Crystal & Space group & System & Theory & Remark & Result & expt. \\
\hline
KMgBi & P4/nmm & - & r2SCAN+rVV10 & - & splitting of the top two valence bands 0.00 eV & - \\
Ba$_{8}$Bi$_{4}$O$_{17}$ & No. 1 & - & HSE06 + SOC & - & S$_{undoped}$(900 K) -116 uV/K & - \\
1T-NiTe$_{2}$ & - & - & rev-vdW-DF2 & - & energy barrier for interlayer sliding 10.79 meV/Å²; sliding barrier ΔE$_{slide}$ (larger value if there are two inequivalent gaps) 10.79 meV/Å² & - \\
Ca$_{4}$In$_{3}$Sn & No. 123 & - & r2SCAN & - & Fermi-level density of states g(E$_{F}$) in the presence of SOC 0.43 per eV per atom & - \\
antiperovskite La3InO & Pm-3m & - & r2SCAN+rVV10 & - & V$_{zz}$(La) -10.4 ×10²¹ V/m²; asymmetry parameter of the electric field gradient at La 0.00; La quadrupolar coupling constant C$_{Q}$ (absolute value) 51.6 MHz; highest ν$_{NQR}$(La) 11.1 MHz; V$_{zz}$(In) 0.00 ×10²¹ V/m²; V$_{zz}$(O) 0.00 ×10²¹ V/m² & - \\
MgPb$_{4}$Se$_{4}$Te & No. 107 & - & PBEsol & - & harmonic average of the effective mass of holes over crystal directions 0.195 m₀ & - \\
Sc$_{2}$RuAg & No. 225 & - & r2SCAN & - & mean Bader charge on scandium atoms 1.52 e; mean Bader charge on ruthenium atoms -1.86 e; mean Bader charge on silver atoms -1.17 e & - \\
PtOF$_{2}$ & No. 29 & Ni replacing Pt & r2SCAN+rVV10 with HSE06 band edges & further charges may be stable & FWHM at room temperature of the luminescence from electron capture by a centre of charge 0 0.28 eV & - \\
BaSi2-type BaGe$_{2}$ & - & (101) facet, Ge termination above BaGe$_{3}$, from the bulk band edges & r2SCAN & - & surface ionization potential (IP) 3.80 eV & - \\
LiIn(SeO$_{4}$)$_{2}$ & No. 12 & - & r2SCAN & - & average electron effective mass 0.52 m₀ & - \\
BaTiO$_{3}$ & No. 11 & (001) facet, t$_{film}$ = 12.6 Å & vdW-DF2 & - & calculated bandgap 3.46 eV & BaTiO3 (P4mm): band gap 3.3 eV (n-type) \\
ordered Ta$_{0.25}$Nb$_{0.75}$B & No. 221 & - & SG4 & - & density of states within about 0.2 eV of the Fermi energy 0.212 states/eV per atom & - \\